DFT results

When V2NPO (P2/m) is calculated with DFT (PBEsol), the unit-cell volume (5 atoms) is 72.36 Å³.
We ran HSE06 hybrid DFT on ZnSi2S (#160) and found that its conventional cell volume (hexagonal axes) is 241.9 Å³ and its number of formula units Z is 3.